First-principles data

Q: What does r²SCAN give for LaAgHgGa2 in F222, orthorhombic?
A: The volume of the conventional unit cell is 434.2 Å³, the number of atoms in the cell is 20 and the volume per atom is 21.71 Å³.

Task: estimate the HSE06 result for perovskite caesium cadmium fluoride.
Answer: volume of the conventional unit cell 91.45 Å³, number of formula units Z 1 and volume per atom 18.29 Å³